{"formula": "C20H18I2N2O6Pd", "sg": "P-1", "xc": "r²SCAN+rVV10", "calculated smallest valence-to-conduction band separation at the same k-point [eV]": 2.36, "calculated band-gap energy (incl. SOC) [eV]": 2.01}
{"formula": "orthorhombic SrPbO3", "sg": "Pnma", "xc": "r2SCAN", "density [g cm⁻³]": 7.71, "energy above the convex hull of competing phases [meV atom⁻¹]": -23, "atomisation energy per atom [eV per atom]": 4.56, "expt.": "density 7.828 g/cm³ (perovskite, from unit-cell volume)"}
{"formula": "SbSiTe3", "sg": "R-3", "case": "p-type transport", "xc": "r²SCAN with spin–orbit coupling", "remark": "The undoped crystal's own electrons and holes change the coefficient by 10 μV/K or more up to 10¹⁸ per cm³ at 600 K and up to 10¹⁹ at 900 K, and the second set's often at heavier doping and lower temperature too. Those values hang on the gap, and on giving electrons and holes the same relaxation time. r2SCAN usually makes a gap too narrow. HSE06 gives these bands a gap of 0.66 eV", "thermoelectric power at 300 K and a carrier density of 1e+18 cm⁻³ [μV K⁻¹]": 463, "thermoelectric power at 300 K and a carrier density of 1e+19 cm⁻³ [μV K⁻¹]": 274, "thermoelectric power at 300 K and a carrier density of 1e+20 cm⁻³ [μV K⁻¹]": 118, "thermoelectric power at 300 K and a carrier density of 1e+21 cm⁻³ [μV K⁻¹]": 33}
{"formula": "Au4BiSb", "sg": "F-43m", "xc": "r2SCAN", "C_abs/V of a small sphere in water (400–700 nm) [μm²/μm³]": 9.1, "C_abs/V of a small sphere in water (700–1350 nm) [μm²/μm³]": 4.9}
{"formula": "BaAu2SnSe3S", "sg": "P1", "case": "p-type transport", "xc": "r²SCAN with spin–orbit coupling", "remark": "The undoped crystal's own electrons and holes change the coefficient by 10 μV/K or more up to 10¹⁸ per cm³ at 900 K, and the second set's often at heavier doping and lower temperature too. Those values hang on the gap, and on giving electrons and holes the same relaxation time. r2SCAN usually makes a gap too narrow. HSE06 gives these bands a gap of 1.29 eV", "thermoelectric power at 900 K and a carrier density of 1e+18 cm⁻³ [μV K⁻¹]": 495, "thermoelectric power at 900 K and a carrier density of 1e+19 cm⁻³ [μV K⁻¹]": 382, "thermoelectric power at 900 K and a carrier density of 1e+20 cm⁻³ [μV K⁻¹]": 193, "thermoelectric power at 900 K and a carrier density of 1e+21 cm⁻³ [μV K⁻¹]": 53}
{"formula": "Sr3YCoO6", "sg": "R-3c", "case": "(11-20) surface, terminated by 2 Sr over 2 O", "xc": "r²SCAN+U", "out-of-plane displacement of outer strontium atoms (positive away from the slab centre) [Å]": -0.19}
{"formula": "CaTiAl4", "sg": "P4/nmm", "case": "(001) surface", "xc": "r2SCAN", "WF [eV]": 3.24}
{"formula": "Ca2ScPt7P3", "sg": "I-4m2", "xc": "r2SCAN", "atomic volume [Å^3/atom]": 17.0}